Simulation summary

formula; symmetry; method; remark; magnetic moment [μB per formula unit]
Zr2NbN2; P4/nmm; DFT-r2SCAN; -; 0.00
BaSr2Nb4O8Te; P2_1/m; DFT-r2SCAN; -; 0.00
CsK4AuSn4; I-4; DFT-r2SCAN; -; 0.00
Y2Co3AlGe4; P-4m2; DFT-r2SCAN; -; 1.29
Sc3Ag4Al4; Immm; DFT-r2SCAN; -; 0.00
NbRh2Pt6; C2/m; DFT-r2SCAN; -; 1.02
Sb3PTe6; P21/m; HSE06+D3; -; 0.00
PdAsSe; P2_13; DFT-r2SCAN; -; 0.00
CaAlSn5; Cmc2_1; DFT-r2SCAN; -; 0.00
Cs2TeF6; Fm-3m; DFT-PBE; -; 0.00
Mn13Si2I24; P-3; r2SCAN+U+rVV10; the magnetic order is undecided; 59.00
ZnCr2Se2S2; F-43m; DFT-r2SCAN; -; 0.00
Gd2TaO5; P21/c; DFT-r2SCAN; -; 0.00
VHO; F-43m; DFT-r2SCAN; -; 2.00
KBi(IO3)3(OH); P-1; r2SCANh; -; 0.00
LaZrBi; I4/mmm; r2SCAN+rVV10; -; 0.00
Hg2IF; P-42_1m; r2SCAN+rVV10; -; 0.00
K3WOHS4; Pmn2_1; r2SCAN+rVV10; -; 0.00
Ca2Ir2Al; C2/c; DFT-r2SCAN; -; 0.00
Mg3Co5O8; P3m1; DFT-PBEsol; not the ground state; 14.67
LaRh2In3; P6/mmm; DFT-r2SCAN; -; 0.28
MgTaRh2; I4/mmm; DFT-r2SCAN; -; 0.00
K4CuGe2O7; P-1; DFT-r2SCAN; -; 0.00
Nb3Cu; P4/nmm; DFT-r2SCAN; -; 0.00
Li2Cu2HfS4; P-42m; DFT-PBE; -; 0.00
YAgSn2; P4/mmm; DFT-r2SCAN; -; 0.00
BaAuCrTe3; P2_1/m; r2SCAN+rVV10; -; 0.00
Fe7Ga; I4/mmm; DFT-PBEsol; -; 15.32
C5N4; R3c; r2SCAN+rVV10; -; 0.00
Cd2ZnTeO6; R3; DFT-r2SCAN; -; 0.00
ScTi2N2; P-3m1; DFT-r2SCAN; -; 0.00
CaSiN2; I-42d; DFT-r2SCAN; -; 0.00